Computed values

When Ge<sub>2</sub>Sb<sub>2</sub>Se<sub>7</sub> in Pmmn is calculated with r2SCAN+rVV10, the heat of formation is -0.28 eV atom⁻¹.

We ran mBEEF on BeHg4Te5 in I-4 and found that its heat of formation is -0.28 eV atom⁻¹.